* Ba2O(SeO4) in P2_1/c, (100) surface: band alignment in G0W0 (on r2SCAN's bands) E_vac − E_VBM (G0W0, lowest-energy surface) 5.51 eV, depth of the G0W0 quasiparticle conduction band edge below the vacuum level 1.10 eV